We ran r2SCAN+U+rVV10 on potassium copper iron chloride (KCu$_{2}$FeCl$_{6}$) (space group P-1) and found that its μ$_{0M}$ is 0.26 T and its Fermi-level spin polarization is -100 %.
We ran r2SCAN+U on Mn$_{3}$OF$_{5}$ (space group C2/m) and found that its μ$_{0M}$ is 0.43 T.
We ran r2SCAN on Sr2Ni2AsP (space group P-6m2) and found that its μ$_{0M}$ is 0.018 T and its Fermi-level spin polarization is -19 %.
We ran r2SCAN+U on La2AcPuO8 (space group P2/m) and found that its μ$_{0M}$ is 0.064 T.